{"formula": "calcium silver silicide Ca2AgSi", "sg": "Fm-3m", "xc": "DFT-LDA", "unit cell volume [Å³]": 349.8, "number of atoms in the cell": 16}
{"formula": "tin lead silicide SnPb4Si", "sg": "P3m1", "xc": "optB88-vdW", "unit cell volume [Å³]": 468.2, "number of formula units Z": 2, "volume per atom [Å³]": 39.02}
{"formula": "intermetallic Cu2In3Au2", "sg": "C2/m", "xc": "DFT (PBEsol)", "unit cell volume [Å³]": 251.7, "number of formula units Z": 2, "volume per atom [Å³]": 17.98}
{"formula": "intermetallic TiCu3Ag5", "sg": "Imm2", "xc": "DFT (PBEsol)", "unit cell volume [Å³]": 268.6, "number of atoms in the cell": 18}
{"formula": "Ca2La2AlGa3Si4", "sg": "Cm", "xc": "DFT (PBEsol)", "unit cell volume [Å³]": 514.9, "number of formula units Z": 2, "volume per atom [Å³]": 21.45}
{"formula": "ZnSiSb2", "sg": "P3m1", "xc": "DFT (PBE)", "unit cell volume (4 atoms) [Å³]": 116.4}
{"formula": "Li2CdSnSe2Te2", "sg": "C2", "xc": "AM05", "unit cell volume (Z = 2) [Å³]": 466.3}
{"formula": "Ge3SbTe2", "sg": "P-3m1", "xc": "r2SCAN+rVV10", "unit cell volume (Z = 1) [Å³]": 149.8, "volume per atom [Å³]": 24.97}
{"formula": "ordered Sn0.5Ge0.5C2", "sg": "Cm", "xc": "DFT (PBEsol)", "unit cell volume (12 atoms) [Å³]": 142.3}
{"formula": "Ba2SrIn3Sn3H3", "sg": "R3", "xc": "DFT (PBEsol)", "unit cell volume (hexagonal axes) [Å³]": 895.9, "number of atoms in the cell": 36, "volume per atom [Å³]": 24.89}
{"formula": "intermetallic Ir2PtRhAl2", "sg": "P4mm", "xc": "DFT (PBEsol)", "unit cell volume (Z = 1) [Å³]": 82.50}
{"formula": "indium rhenium nitride InReN2", "sg": "I-42d", "xc": "r2SCAN meta-GGA", "unit cell volume (Z = 4) [Å³]": 289.8}
{"formula": "strontium iron copper oxide Sr2FeCuO6", "sg": "Fm-3m", "xc": "DFT (PBEsol)", "unit cell volume (Z = 4) [Å³]": 441.2}
{"formula": "lanthanum magnesium nickel germanide LaMgNi2Ge2", "sg": "P-3m1", "xc": "r2SCAN meta-GGA", "unit cell volume (Z = 1) [Å³]": 105.9}
{"formula": "mercury cadmium telluride HgCdTe2", "sg": "P-4m2", "xc": "DFT (PBE)", "unit cell volume [Å³]": 143.2, "number of formula units Z": 1, "volume per atom [Å³]": 35.81}
{"formula": "calcium silver tin nitride Ca4AgSnN2", "sg": "Amm2", "xc": "r2SCAN meta-GGA", "unit cell volume [Å³]": 341.7, "number of formula units Z": 2}
{"formula": "ScB2N3", "sg": "Fmm2", "xc": "r2SCAN+rVV10", "unit cell volume [Å³]": 237.0, "number of atoms in the cell": 24, "volume per atom [Å³]": 9.874}
{"formula": "zircon-type scandium vanadate", "xc": "HSE06 hybrid DFT", "unit cell volume [Å³]": 281.4, "number of atoms in the cell": 24, "volume per atom [Å³]": 11.72}
{"formula": "tetragonal silver gallium sulfide", "xc": "MACE-MPA-0 (machine-learned potential)", "unit cell volume [Å³]": 355.5, "number of atoms in the cell": 16}
{"formula": "Ti2HfCN2", "sg": "P-3m1", "xc": "MACE-MPA-0 (machine-learned potential)", "unit cell volume (Z = 1) [Å³]": 63.11}
{"formula": "TiTaCu2", "sg": "P-6m2", "xc": "r2SCAN meta-GGA", "unit cell volume (Z = 1) [Å³]": 59.15, "volume per atom [Å³]": 14.79}
{"formula": "SnGe2S3", "sg": "C2/m", "xc": "MACE-MPA-0 (machine-learned potential)", "unit cell volume [Å³]": 526.4, "number of atoms in the cell": 24, "volume per atom [Å³]": 21.93}
{"formula": "alpha-KHF2", "sg": "I4/mcm", "xc": "HSE06 hybrid DFT", "unit cell volume (Z = 4) [Å³]": 221.0}
{"formula": "Ga2NP", "sg": "R3m", "xc": "MACE-MPA-0 (machine-learned potential)", "unit cell volume (hexagonal axes) [Å³]": 194.4, "number of formula units Z": 3}